GGA-PBEsol gives SiGe3 in P-4m2, tetragonal a conventional cell volume of 87.96 Å³ and a number of formula units Z of 1. r²SCAN+U predicts that LiCoC2O6 in R-3, rhombohedral has a unit cell volume (hexagonal axes) of 255.6 Å³ and a number of atoms in the cell of 30. r²SCAN+rVV10 gives the magnesium manganese nitride Mg2MnN2 in Ibca, orthorhombic a conventional cell volume (Z = 16) of 952.8 Å³. PBEsol+D3(BJ) gives RbLi2Bi intermetallic in R-3m, rhombohedral a volume of the unit cell (hexagonal axes) of 339.7 Å³ and a number of atoms in the cell of 12. r2SCAN meta-GGA predicts that Fe8Al intermetallic in I4/mmm, tetragonal has a unit-cell volume (18 atoms) of 214.2 Å³. OFR2 predicts that the indium bismuth oxide In2BiO2 in Fmmm, orthorhombic has a conventional cell volume (20 atoms) of 375.2 Å³ and a volume per atom of 18.76 Å³. r2SCAN meta-GGA predicts that the sodium magnesium phosphide Na2MgP in P4/nmm, tetragonal has a unit cell volume of 403.8 Å³ and a number of atoms in the cell of 16. r2SCAN meta-GGA predicts that FeSbTe in P21/c, monoclinic has a cell volume V (12 atoms) of 256.3 Å³. r²SCAN+D3(BJ) predicts that simple cubic As (remark: doubtful: two programs disagree under rev-vdW-DF2) has a cell volume V of 19.70 Å³, a number of atoms in the cell of 1 and a volume per atom of 19.70 Å³. r2SCAN meta-GGA predicts that MnTlCsCl4Br2 in I-4m2, tetragonal has a volume of the conventional unit cell (18 atoms) of 526.5 Å³ and a volume per atom of 29.25 Å³. GFN1-xTB (tight binding) gives Ge3Si5 in R3m a volume of the conventional unit cell (hexagonal axes) of 547.5 Å³, a number of atoms in the cell of 24 and a volume per atom of 22.81 Å³. r2SCAN meta-GGA gives the sodium titanium niobium nitride NaTi2Nb2N5 in C2/m, monoclinic a unit cell volume (20 atoms) of 203.2 Å³. GGA-PBEsol predicts that UPtGa5 intermetallic in P4/mmm, tetragonal (remark: not the ground state) has a unit cell volume of 124.0 Å³ and a number of formula units Z of 1. r²SCAN+rVV10 predicts that the manganese gold antimonide Mn2Au3Sb3 in P4/mmm, tetragonal has a unit-cell volume (Z = 1) of 164.6 Å³. rev-vdW-DF2 gives Si4C3Ge in P63mc a cell volume of 209.6 Å³ and a number of atoms in the cell of 16. r²SCAN+rVV10 predicts that GeSe3 in P21/m has a volume of the conventional unit cell (8 atoms) of 197.5 Å³. PET-OMAD-S (machine-learned potential) predicts that the sodium indium sulfide NaInS2 in R-3m, rhombohedral has a conventional cell volume (hexagonal axes, 12 atoms) of 249.3 Å³. SevenNet-0+D3(BJ) (machine-learned potential) gives Ti2SiGeO8 in Imm2, orthorhombic a unit cell volume of 230.3 Å³, a number of atoms in the cell of 24 and a volume per atom of 9.595 Å³. r2SCAN meta-GGA predicts that the tantalum cobalt silicide Ta2Co3Si2 in R3m, rhombohedral has a cell volume (hexagonal axes) of 280.6 Å³ and a number of formula units Z of 3. GGA-PBEsol predicts that Sr2Ag2Zn intermetallic in C2/m, monoclinic has a unit-cell volume of 259.7 Å³ and a number of atoms in the cell of 10. r²SCAN+rVV10 gives InSbSe in Pnma, orthorhombic a cell volume of 354.0 Å³ and a number of atoms in the cell of 12. PET-MAD-S 1.6 (machine-learned potential) predicts that Zr4NbPd3 intermetallic in P4/mmm, tetragonal has a unit cell volume of 152.6 Å³, a number of formula units Z of 1 and a volume per atom of 19.08 Å³. MACE-MPA-0 (machine-learned potential) predicts that Zr4Ag intermetallic in I4/mmm, tetragonal has a unit cell volume of 221.5 Å³ and a number of atoms in the cell of 10. r2SCAN meta-GGA gives the lanthanum rhodium silicide La2RhSi3 in Fmmm, orthorhombic a conventional cell volume of 1044 Å³, a number of formula units Z of 8 and a volume per atom of 21.74 Å³. r²SCAN+rVV10 gives rock-salt TiN in Fm-3m a unit cell volume of 75.44 Å³ and a number of formula units Z of 4. HSE06 hybrid DFT gives the rhodium phosphide Rh3P2 in P-4m2, tetragonal a volume of the unit cell of 67.98 Å³, a number of formula units Z of 1 and a volume per atom of 13.60 Å³. GGA-PBE gives BaGeMoO6 in P312, trigonal a unit cell volume of 134.6 Å³ and a number of formula units Z of 1. GGA-PBE predicts that K2BH5 in R3m, rhombohedral has a cell volume (hexagonal axes, Z = 3) of 373.2 Å³ and a volume per atom of 15.55 Å³. r2SCAN meta-GGA gives HfZrCO in R3m a volume of the conventional unit cell (hexagonal axes, Z = 3) of 148.8 Å³. r2SCAN meta-GGA gives ordered Sc0.5Ga0.5N in Pmn21, orthorhombic a unit cell volume (48 atoms) of 550.6 Å³. PET-OMat-S (machine-learned potential) predicts that Cu4MgCaSr2As4 in C2/m, monoclinic has a unit-cell volume (24 atoms) of 493.8 Å³ and a volume per atom of 20.58 Å³. r2SCAN meta-GGA gives the nickel tin silicide Ni4SnSi3 in Pmm2, orthorhombic a volume of the unit cell of 101.6 Å³ and a number of formula units Z of 1.